Calculated properties

tetragonal Ba2AuAlO4 (space group P4/mmm) by MACE-MPA-0 (machine-learned potential) -> volume of the unit cell (8 atoms) 130.0 Å³, volume per atom 16.25 Å³
monoclinic PmTbIn2Te4 (space group P2/m) by r²SCAN+rVV10 -> volume of the unit cell (Z = 1) 270.8 Å³